First-principles data

crystal  symmetry  case  functional  remark  result
Ir₄Cu₃O₁₂  Im3̄  neutral V_Cu defect, 38-atom supercell, referenced to the pure elements  r2SCAN+rVV10  -  defect formation enthalpy ΔH_f 2.09 eV
P4/nmm PbBrF(001) on R-3m Al4C3(0001)  -  -  r2SCAN+rVV10 with HSE06 band edges  -  valence band lineup (PbBrF measured from Al₄C₃) -2.96 eV; conduction band lineup (PbBrF measured from Al₄C₃) -1.85 eV
Fddd TiSi2(111) on P63/mmc MoSe2(0001)  -  -  r2SCAN+rVV10  -  shortest nearest-neighbor distance across the interface 2.92 Å; interface dipole -0.01 eV
Sr2CuGa  P21/m  -  r2SCAN  -  ε_2 at 3 eV excluding the intraband (Drude) term 8.5; ε_2 at 5 eV excluding the intraband (Drude) term 3.8
CuGa₂Cl₈ (copper(II) tetrachlorogallate)  P2₁/c  -  r2SCAN+rVV10  -  mean vibrational wavenumber of the Cu sublattice 147 cm-1; mean vibrational wavenumber of the Ga sublattice 191 cm-1; mean vibrational wavenumber of the Cl sublattice 180 cm-1
Sr₂Rh₃Sb₄  Fmmm  -  r2SCAN  -  total m_s (with SOC) 0.74 μB per formula unit
Cs₂PbF₂Cl₂  I4/mmm  -  HSE06  -  min. optical phonon freq. at Γ (imag. as negative) -54.40 cm-1
TlMnICl₂  P2₁/m  -  r2SCAN+U+rVV10  -  electric field gradient V_zz at Tl -3.24 ×10²¹ V/m²; Tl quadrupolar asymmetry parameter η_Q 1; electric field gradient V_zz at Mn -4.77 ×10²¹ V/m²; Mn quadrupolar asymmetry parameter η_Q 0.53; Mn quadrupolar coupling constant C_Q (absolute value) 38.0 MHz; max. NQR freq. (Mn) 10.9 MHz
a-Ge₀.₂Te₀.₁₂S₀.₆₈  -  -  r2SCAN+rVV10  a learned potential made the glass  density 3.018 g/cc; elastic modulus 14.385 GPa; mean number of nearest neighbours 2.417; mean bond length 2.257 Å; formation energy -0.127 eV per atom
RuB₄ (ruthenium tetraboride)  Pmmn  -  r2SCAN  -  bulk modulus 280 GPa
V₃Mo₂Pd  P4/mmm  -  r2SCAN+SOC  -  Mo orbital moment for magnetization along the c axis -0.004 μB; Pd orbital moment for magnetization along the c axis 0.005 μB; orbital contribution to the Mo magnetic moment with spins oriented along the a axis -0.004 μB; orbital contribution to the Pd magnetic moment with spins oriented along the a axis 0.000 μB
Ge₃Ru₂O₁₀  Cmmm  -  r2SCAN  -  density 6.51 g/cc; energy above the lowest-energy combination of other phases 37 meV atom⁻¹; cohesive energy 5.04 eV per atom; electronic density of states at the Fermi level N(E_F) 0.18 per eV per atom
KCrSeS  R3m  -  r2SCAN  -  E_hull 7 meV atom⁻¹; cohesive energy 3.64 eV per atom; density 3.83 g/cc
Ba13Mg2  P-1  -  r2SCAN  -  G-modulus 5.6 GPa; Young's modulus E 13.9 GPa; Poisson's ratio (μ) 0.24; density 3.34 g/cc; hydrostatic bulk modulus 8.8 GPa; A^U 0.49
a-Sb₀.₁₈Te₀.₃₁Se₀.₅₁  -  -  r2SCAN+rVV10  a learned potential made the glass  density 5.25 g/cc
CsCu₂Sb (001)  P4/nmm  -  r2SCAN+rVV10  -  surface energy σ 0.16 J/m2
Sn₈Si₇C  R3m  under an applied pressure of 4 GPa  BEEF-vdW  -  cell volume per atom 25.2 Å^3/atom
NaLaCu₂F₈  I422  -  r2SCAN+U  -  La quadrupolar coupling constant C_Q (absolute value) 35.0 MHz; max. NQR freq. (La) 7.50 MHz; electric field gradient V_zz at Cu -16.0 ×10²¹ V/m²; Cu quadrupolar asymmetry parameter η_Q 0.04; Cu quadrupolar coupling constant C_Q (absolute value) 85.3 MHz; max. NQR freq. (Cu) 42.7 MHz
Hf₂Zr₃CrN₆  P3̄m1  vanadium replacing Hf, 1 out of 6  HSE06  doubtful  substitution energy 0.34 eV
ordered ZnTe₀.₂₅Se₀.₇₅  P4̄3m  Teᵢ defect, growth conditions most conducive to defect formation  r2SCAN+rVV10 with HSE06 band edges  -  formation energy at the VBM for charge state +3 2.96 eV; formation energy at the VBM for charge state +2 2.02 eV; formation energy at the VBM for charge state +1 2.29 eV
W₃TaB₄  Amm2  -  r2SCAN  -  cell volume per atom 10.6 Å^3/atom
KRh₂SbP  I4mm  -  r2SCAN  -  number of electrons in occupied 3p states per K atom 6.0; K 3p-band center vs. E_F (occupied states) -15.39 eV; number of electrons in occupied 4d states per Rh atom 8.3; Rh 4d-band center vs. E_F (occupied states) -3.54 eV; number of electrons in occupied 5s states per Sb atom 1.7; Sb 5s-band center vs. E_F (occupied states) -10.13 eV
YGaTe₃  Ama2  -  r2SCAN+rVV10  -  formation enthalpy -0.98 eV per atom
CsOH·3H2O  P21/c  (10-1) surface, ending in H over CsH, from the bulk band edges  HSE06  -  E_vac − E_VBM 6.80 eV